First-principles data

MgScBi (#129) was studied in r2SCAN, where its unit-cell volume (6 atoms) equals 152.8 Å³.

Within HSE06, rubidium fluorosilicate (#164) is found to have a unit-cell volume (Z = 1) of 141.8 Å³.

LiMgAlF6 (#149) was studied in PET-MAD-S 1.6 (machine-learned potential), where its unit-cell volume equals 87.74 Å³ and its number of atoms in the cell equals 9.

hafnia (#205) was studied in PBEsol, where its unit-cell volume (12 atoms) equals 136.4 Å³.

CaNiGa2 (#63) was studied in MACE-MPA-0 (machine-learned potential), where its unit-cell volume equals 290.0 Å³ and its number of atoms in the cell equals 16.

Within PBE, Ce3Co3As4 (#220) is found to have a unit-cell volume (Z = 4) of 738.8 Å³ and a volume per atom of 18.47 Å³.

SrAlZn2Si2 (#164) was studied in PET-OMat-S (machine-learned potential), where its unit-cell volume equals 117.1 Å³, its number of formula units Z equals 1 and its volume per atom equals 19.51 Å³.

VPt3 (#221) was studied in r2SCAN, where its unit-cell volume equals 59.28 Å³, its number of atoms in the cell equals 4 and its volume per atom equals 14.82 Å³.

antimony arsenide (#160) was studied in rev-vdW-DF2, where its unit-cell volume (hexagonal axes, Z = 3) equals 158.0 Å³.

Within B3LYP, Cs2AgF4 (#64) is found to have a unit-cell volume of 641.5 Å³, a number of atoms in the cell of 28 and a volume per atom of 22.91 Å³.

cubic NaTaO3 (Pm-3m) was studied in r2SCAN, where its unit-cell volume (5 atoms) equals 61.57 Å³.

zinc blende germanium carbide (#216) was studied in r2SCAN, where its unit-cell volume (Z = 4) equals 95.31 Å³.

InGa2PSbAs (P1) was studied in r2SCAN, where its unit-cell volume (6 atoms) equals 153.5 Å³.

CoVO4 (#109) was studied in r²SCAN+U, where its unit-cell volume equals 221.0 Å³ and its number of atoms in the cell equals 24.

Hf2ZrAl (Pmm2) was studied in PET-MAD-S 1.6 (machine-learned potential), where its unit-cell volume (Z = 1) equals 83.96 Å³ and its volume per atom equals 20.99 Å³.

Within HSE06, Mg3Zn5Pt4O16 (#3) is found to have a unit-cell volume of 307.7 Å³ and a number of formula units Z of 1.

BaSnZrTiO6 (#99) was studied in PBEsol, where its unit-cell volume equals 136.8 Å³ and its number of atoms in the cell equals 10.

Pd5AuBi2 (Pmma) was studied in r2SCAN, where its unit-cell volume (16 atoms) equals 285.4 Å³ and its volume per atom equals 17.84 Å³.

niobium metal (#229) was studied in LDA+SOC, where its unit-cell volume (2 atoms) equals 34.35 Å³.

Within r2SCAN, Ca3MnN3 (#63) is found to have a unit-cell volume (28 atoms) of 425.6 Å³ and a volume per atom of 15.20 Å³.

Tl2Cu3O2(SO4)2 (#2) was studied in r²SCAN+rVV10, where its unit-cell volume equals 259.8 Å³ and its number of atoms in the cell equals 17.

CoNi3 (R-3m) was studied in MEAM (force field), where its unit-cell volume (hexagonal axes) equals 131.5 Å³ and its number of atoms in the cell equals 12.

HfTa2Co2CuInSn2 (Imm2) was studied in r2SCAN, where its unit-cell volume equals 323.8 Å³ and its number of atoms in the cell equals 18.

CsAu2Sn2 (I4/mmm) was studied in r2SCAN, where its unit-cell volume (Z = 2) equals 315.7 Å³.